[r2SCAN meta-GGA] HfY2Si (P42/n): unit-cell volume = 777.3 Å³, number of formula units Z = 8
[r2SCAN+rVV10] PtSr2Sb2 (C2/m): unit cell volume = 585.6 Å³, number of atoms in the cell = 20
[r2SCAN meta-GGA] HgCdTe2 (P-4m2): cell volume V = 141.6 Å³, number of formula units Z = 1, volume per atom = 35.41 Å³
[revPBE] Hf2PtZn (P4mm): cell volume V = 74.28 Å³, number of formula units Z = 1